Computed values

Li4MnGaAs3 [Pmmn, #59], element: Mn
functional: PBEsol+U+V (U and V by linear response)
largest moment of an atom by PBEsol+U+V: 4.29 μB

Mo3Re2Os2C4 [R3m]
functional: DFT (r2SCAN)
density: 14.48 g/cm³
energy above competing phases: 46 meV/atom
cohesive energy: 7.23 eV/atom
states at Fermi level: 0.26 per eV per atom